Compound  Space group  Method  DOS at E_F [per eV per atom]
MnHf2  P-3m1  r2SCAN meta-GGA  0.38
GaSrGe  P-6m2  r2SCAN meta-GGA  0.34
Ir2Ti6N  C2/m  r2SCAN meta-GGA  0.83
PdPtCu3  C2/m  r2SCAN meta-GGA  0.41
Ti6CuBi2  P-62m  r2SCAN meta-GGA  0.69
Ni2La3Si3  Cmcm  r2SCAN meta-GGA  0.53
SnLa5Ge2  I4/mcm  r2SCAN meta-GGA  0.86
GaCoTb  Pnma  r2SCAN meta-GGA  0.48
TaW5Mo2  Pbam  r2SCAN meta-GGA  0.39
Ni5CuGa4  P4/mmm  r2SCAN meta-GGA  0.43
Rh2Ni5W  C2/m  r2SCAN meta-GGA  0.94
CuIrGd  Imma  r2SCAN meta-GGA  0.47
V5FrTe8  C2/m  r2SCAN+rVV10  0.43
Y4RhInGe4  C2/m  r2SCAN meta-GGA  0.30
Zr8C3N4  C2/m  r2SCAN meta-GGA  0.18
Rh2RuY3  P4/mmm  r2SCAN meta-GGA  0.38